Simulation summary

RbKNaF4 in Cmc21 | r2SCAN meta-GGA | shortest F–F distance: 1.99 angstrom | d_NN(Na–F): 2.21 angstrom | d_NN(K–F): 2.59 angstrom | d_NN(Rb–F): 2.70 angstrom
PaCu2Tl2S4 in C2/m, monoclinic | r2SCAN meta-GGA | d_NN(Cu–S): 2.31 angstrom | d_NN(Pa–S): 2.71 angstrom | d_NN(Tl–S): 3.21 angstrom
PuSbO5 in C2/c, monoclinic | r2SCAN+U | d_NN(Pu–O): 1.92 angstrom | d_NN(Sb–O): 1.93 angstrom
La4Mg3Ga in P4/mmm | r2SCAN meta-GGA | d_NN(La–Ga): 3.26 angstrom | d_NN(La–Mg): 3.42 angstrom
BiHfSbO6 in P-31c | r2SCAN meta-GGA | d_NN(Sb–O): 1.99 angstrom | d_NN(Hf–O): 2.09 angstrom | d_NN(Bi–O): 2.40 angstrom
NiMgCa2Sr in P4/mmm, tetragonal | r2SCAN meta-GGA | d_NN(Mg–Ni): 2.65 angstrom | d_NN(Ca–Ni): 2.73 angstrom | d_NN(Sr–Ca): 3.80 angstrom
Li2SrTiO4 in P3121 | r2SCAN meta-GGA | d_NN(Ti–O): 1.81 angstrom | d_NN(Li–O): 1.93 angstrom | d_NN(Sr–O): 2.60 angstrom
Cr4Cu3S8 in R3m, rhombohedral | r2SCAN meta-GGA | d_NN(Cu–S): 2.19 angstrom | d_NN(Cr–S): 2.34 angstrom
C17H20O3 in P-1, triclinic | r2SCAN+rVV10 | d_NN(C–H): 1.08 angstrom | d_NN(C–O): 1.22 angstrom | shortest C–C distance: 1.38 angstrom
Zn3Rb4F10 in I4/mmm, tetragonal | r2SCAN meta-GGA | d_NN(Zn–F): 2.01 angstrom | d_NN(Rb–F): 2.84 angstrom
Zn3Co4V in I4/mmm, tetragonal | r2SCAN meta-GGA | d_NN(Co–Zn): 2.46 angstrom | d_NN(V–Co): 2.46 angstrom
C6H5OF in P21 | r2SCAN+rVV10 | d_NN(H–O): 0.98 angstrom | d_NN(C–H): 1.08 angstrom | d_NN(C–F): 1.35 angstrom | d_NN(C–O): 1.36 angstrom